{"formula": "VMo3Cu4Al4", "sg": "I4mm", "case": "at 8 gigapascals", "xc": "r²SCAN", "electronic DOS in a window of about ±0.4 eV centered on the Fermi energy [states/eV per atom]": 0.442}
{"formula": "Ni3Cu3Al2", "sg": "P3m1", "case": "substitutional Pd impurity at the Ni site (PdNi) (next to 12 Ni), 16.7% Pd-doped", "xc": "BLYP", "electronic DOS in a window of about ±0.4 eV centered on the Fermi energy [states/eV per atom]": 0.769, "spin polarization P close to the Fermi level [%]": -28.24, "net μ_spin per cell [μB]": 1.836, "highest spin moment of any atom [μB]": 0.585}
{"formula": "Zr2FeZn3", "sg": "R-3m", "xc": "PBEsol+SOC", "electronic DOS in a window of about ±0.4 eV centered on the Fermi energy [states/eV per atom]": 0.926, "highest spin moment of any atom [μB]": 1.694, "max. abs. orbital moment on a single atom [μB]": 0.064}
{"formula": "Y3Bi2S", "sg": "P-3m1", "xc": "HSE06", "electronic DOS in a window of about ±0.4 eV centered on the Fermi energy [states/eV per atom]": 0.263}